Computed values

At the DFT (r2SCAN) level, Nb6CrRh [I4/mmm, #139] shows an EFG tensor eigenvalue V_zz for Cr of -5.92 ×10²¹ V/m², a chromium electric field gradient (EFG) asymmetry parameter of 0.00, an absolute value of the nuclear quadrupole coupling constant of chromium of 21.5 MHz and a maximum chromium nuclear quadrupole resonance (NQR) frequency of 10.7 MHz.
At the DFT (r2SCAN) level, Ni7Pt5 [C2/m, #12] shows an average volume per atom of 12.9 Å³/atom.
According to r2SCAN+U, Ba2La4CuPtO10 [Cmmm, #65] has a Cu-site μ_spin magnitude (incl. SOC) of 0.62 μB and a net spin moment with SOC of 1.00 μB per formula unit.
According to DFT (r2SCAN), CdBeS2 [P-4m2, #115] has a conduction-band effective mass of 0.26 mₑ.
According to rev-vdW-DF2, a neutral Al vacancy in Ti3MoAl2 [P-3m1] (54-atom cell) has a density of states within about 0.4 eV of the Fermi energy of 0.671 states/eV per atom.
According to DFT (r2SCAN), Nb2Ni2Ir [P4/mbm, #127] has a Nb 4d partial density of states at the Fermi level per eV per Nb atom of 0.47, a Ni 3d partial density of states at the Fermi level per eV per Ni atom of 0.24 and an Ir 5d partial density of states at the Fermi level per eV per Ir atom of 0.15.
According to DFT (r2SCAN), Ti3Mo2Si2C7 [R3m] has an E_form of -0.06 eV per atom.
At the r2SCAN+rVV10 level, lanthanum sulfobromide (LaSBr) [P21/c, #14] shows an E_form of -2.44 eV per atom.
At the DFT (r2SCAN) level, FeCoPdPt [I-4m2, #119] shows a fractional change in magnetic moment per fractional change in volume of 0.36 and a bulk modulus of 201 GPa.
According to r2SCAN+U+rVV10, CsLiMoBr6 [C2, #5] has a nearest-neighbour Mo–Br distance of 2.52 Å, a nearest-neighbour Li–Br distance of 2.65 Å and a nearest-neighbour Cs–Br distance of 3.54 Å.
At the PET-OMat-S (machine-learned potential) level, Cs2CdSnCl6 [Fm-3m, #225] shows a polycrystalline longitudinal sound velocity of 3.437 km s⁻¹, an aggregate shear-wave velocity V_S of 1.809 km s⁻¹ and a Θ_D (elastic) of 187.9 K.
At the r2SCAN+rVV10 level, La3AuO [Pnma, #62] shows a density of states at the Fermi level of 0.59 per eV per atom.
According to hybrid DFT (HSE06), Rb3BP2 (110) [C2/c, #15] (outermost layer RbP, subsurface Rb, from the bulk band edges) has a VBM depth below vacuum of 3.20 eV.
At the MACE-MPA-0 (machine-learned potential) level, Cd2SnPbGe2P2As2 [P1] (+1.6% biaxial strain in the (100) plane) shows a lowest zone-centre optic mode frequency (negative when imaginary) of 28.23 cm^-1.
According to DFT (r2SCAN), Mg2ZnWN4 [I-42m, #121] has an ω_LO,max of 848 cm^-1.
According to rVV10, O1-NiO2 [P-3m1] has a lowest zone-centre optic mode frequency (negative when imaginary) of 472.1 cm^-1.